DFT (r2SCAN) predicts that NaSi2O4(OH) [Cc] has a volume of the conventional unit cell of 472.7 Å³ and a number of atoms in the cell of 36.
DFT (r2SCAN) predicts that rock-salt SrO [#225] has a volume of the conventional unit cell of 138.1 Å³ and a number of atoms in the cell of 8.
PET-OMat-S (machine-learned potential) gives ErAu [#63] a volume of the conventional unit cell of 186.4 Å³ and a number of atoms in the cell of 8.
DFT (r2SCAN) predicts that SrBeSiO4 [I-4] has a volume of the conventional unit cell (14 atoms) of 175.3 Å³ and a volume per atom of 12.52 Å³.